DFT results

1. Al4MnRh2 (#166): r²SCAN maximum atomic magnetic moment μ_max 3.47 μB, Js 0.00 T, absolute spin polarisation at the Fermi level 0.00 %, energy gain of the FM state over the most stable alternative spin configuration -12 meV per magnetic atom
2. Zr2Si on top of Si (111): r²SCAN energy per unit interface area 0.84 J/m2